Q: What does r2SCAN+rVV10 give for C30H28N6NiO4S2 (P-1, #2)?
A: The NN H–O separation is 0.97 angstrom, the NN N–H separation is 1.01 angstrom, the NN H–C separation is 1.08 angstrom, the NN N–C separation is 1.30 angstrom, the NN C–O separation is 1.36 angstrom and the shortest C–C distance is 1.38 angstrom.

Task: estimate the r²SCAN result for BiMgSc2 (P4/mmm, #123).
Answer: shortest Sc–Sc distance 3.04 angstrom, NN Sc–Bi separation 3.14 angstrom and NN Mg–Bi separation 3.16 angstrom

Task: estimate the r2SCAN+rVV10 result for C7H6AgNO2 (Pna21, #33).
Answer: NN N–H separation 1.02 angstrom, NN C–H separation 1.08 angstrom, NN C–O separation 1.24 angstrom, shortest C–C distance 1.38 angstrom and NN Ag–O separation 2.12 angstrom

Task: estimate the r²SCAN result for YLaO2Te (I4mm, #107).
Answer: NN Y–O separation 2.26 angstrom, NN La–O separation 2.37 angstrom and NN Y–Te separation 3.51 angstrom

Q: What does r²SCAN give for CoHf3C (Cmcm, #63)?
A: The NN Hf–C separation is 2.28 angstrom and the NN Hf–Co separation is 2.60 angstrom.

Task: estimate the r2SCAN+rVV10 result for C8H10N4NiO6 (P21/c).
Answer: NN O–H separation 0.98 angstrom, NN N–H separation 1.02 angstrom, NN C–H separation 1.07 angstrom, NN C–O separation 1.27 angstrom, NN C–N separation 1.31 angstrom and shortest C–C distance 1.37 angstrom

Q: What does r²SCAN give for Y3RhAl3Sn2 (P-62m)?
A: The NN Rh–Al separation is 2.69 angstrom, the NN Y–Rh separation is 2.86 angstrom and the NN Al–Sn separation is 2.91 angstrom.

Q: What does r²SCAN give for Mo2Ti4C3As3 (C2/c, #15)?
A: The NN Mo–C separation is 2.10 angstrom, the NN Ti–C separation is 2.14 angstrom and the NN Ti–As separation is 2.58 angstrom.

Task: estimate the r2SCAN+rVV10 result for ordered BaTe0.2S0.8 (C2/m, #12).
Answer: NN Ba–S separation 3.17 angstrom and NN Ba–Te separation 3.37 angstrom

Task: estimate the r²SCAN result for Nb8PdGe2Sb4 (I-42m).
Answer: shortest Ge–Ge distance 2.52 angstrom, NN Pd–Sb separation 2.65 angstrom and NN Nb–Ge separation 2.69 angstrom

Q: What does r²SCAN give for SrBO3H (P21/c, #14)?
A: The NN H–O separation is 1.02 angstrom, the NN B–O separation is 1.35 angstrom and the NN Sr–O separation is 2.48 angstrom.

Q: What does r²SCAN give for Ru2RhSr3O9 (P-3m1, #164)?
A: The NN Ru–O separation is 1.94 angstrom, the NN Rh–O separation is 2.00 angstrom and the NN Sr–O separation is 2.77 angstrom.

Task: estimate the r²SCAN result for Na4ZnP6O18·6H2O (P-1).
Answer: NN H–O separation 0.97 angstrom, NN P–O separation 1.48 angstrom, NN Zn–O separation 2.06 angstrom and NN Na–O separation 2.33 angstrom

Q: What does r²SCAN give for Ir5Sc6 (Immm, #71)?
A: The NN Sc–Ir separation is 2.75 angstrom.

Q: What does r²SCAN give for L12 Au3Li?
A: The NN Li–Au separation is 2.85 angstrom.

Task: estimate the r²SCAN result for GaFeSc (Amm2, #38).
Answer: shortest Fe–Fe distance 2.42 angstrom, NN Fe–Ga separation 2.49 angstrom, NN Sc–Ga separation 2.88 angstrom and NN Sc–Fe separation 2.93 angstrom

Q: What does r²SCAN give for Sr4Pt (Pm-3m)?
A: The NN Sr–Pt separation is 3.03 angstrom and the shortest Sr–Sr distance is 4.28 angstrom.

Q: What does r²SCAN give for Ca4Ti3SnSi4O20 (P-1)?
A: The NN Si–O separation is 1.63 angstrom, the NN Ti–O separation is 1.85 angstrom, the NN Sn–O separation is 1.97 angstrom and the NN Ca–O separation is 2.24 angstrom.

Q: What does r2SCAN+U+rVV10 give for MnN2H6Cl2 (C2/m, #12)?
A: The NN N–H separation is 1.02 angstrom, the NN Mn–N separation is 2.19 angstrom and the NN H–Cl separation is 2.47 angstrom.

Q: What does r²SCAN give for Ru2MnV (P4/mmm, #123)?
A: The NN Mn–Ru separation is 2.59 angstrom and the NN V–Ru separation is 2.59 angstrom.

Task: estimate the r²SCAN result for Zn2Pd8Rh (C2/m, #12).
Answer: NN Rh–Pd separation 2.69 angstrom and NN Pd–Zn separation 2.70 angstrom

Task: estimate the r2SCAN+U+rVV10 result for NiCs3Br5 (C2/m, #12).
Answer: NN Ni–Br separation 2.39 angstrom and NN Cs–Br separation 3.53 angstrom

Task: estimate the r²SCAN result for Nb3MnMg4N8 (R-3m, #166).
Answer: NN Nb–N separation 2.13 angstrom, NN Mn–N separation 2.17 angstrom and NN Mg–N separation 2.20 angstrom

Q: What does r²SCAN give for Zn2AuHf (Cmcm, #63)?
A: The shortest Zn–Zn distance is 2.45 angstrom, the NN Au–Zn separation is 2.58 angstrom and the NN Hf–Zn separation is 2.91 angstrom.

Q: What does r²SCAN give for Ba12Au6N (R-3)?
A: The NN Ba–N separation is 2.81 angstrom and the NN Ba–Au separation is 3.17 angstrom.

Q: What does r²SCAN give for Pb8Zr5Ti3O24 (Pm)?
A: The NN Ti–O separation is 1.76 angstrom, the NN Zr–O separation is 1.98 angstrom and the NN Pb–O separation is 2.35 angstrom.

Task: estimate the r²SCAN result for Ga3Zn3Nb (R-3m, #166).
Answer: NN Nb–Ga separation 2.71 angstrom and shortest Zn–Zn distance 2.71 angstrom

Task: estimate the r²SCAN result for NiCoP (P4/nmm, #129).
Answer: NN Co–P separation 2.09 angstrom and NN Ni–P separation 2.24 angstrom

Task: estimate the r²SCAN result for Pd4Sr2GeP3 (P-4m2, #115).
Answer: NN Pd–P separation 2.42 angstrom, NN Pd–Ge separation 2.51 angstrom and NN Sr–P separation 3.27 angstrom

Task: estimate the r²SCAN result for FeMn2Ti (F-43m, #216).
Answer: shortest Mn–Mn distance 2.57 angstrom, NN Ti–Fe separation 2.57 angstrom and NN Ti–Mn separation 2.57 angstrom

Q: What does r²SCAN give for TiTaC (C2/m)?
A: The NN Ti–C separation is 2.12 angstrom and the NN Ta–C separation is 2.16 angstrom.

Task: estimate the r2SCAN+rVV10 result for C6H10NO5P (P-1, #2).
Answer: NN H–O separation 0.99 angstrom, NN H–N separation 1.04 angstrom, NN C–H separation 1.08 angstrom, NN C–N separation 1.34 angstrom and NN P–O separation 1.51 angstrom